r2SCAN meta-GGA gives C15 Ni2Zr(111) surface (terminated by half a plane of Zr over 3 Ni) a work function of 3.40 eV.